| formula | system | method | total DOS mass md* at T = 300 K [m_0] | 300 K effective density of states of the band [×10¹⁹ per cm³] | S (model, 1e18 cm⁻³, 300 K) [uV/K] | highest model-predicted power factor (PF) at 300 K [μW/(cm K²)] | ε∞ | εs |
|---|---|---|---|---|---|---|---|---|
| wurtzite magnesium telluride | hole-type charge carriers | PBEsol on HSE06 bands + spin-orbit coupling | 1.5 | 4.7 | 500 | 6.4 | 5.00 | 7.4 |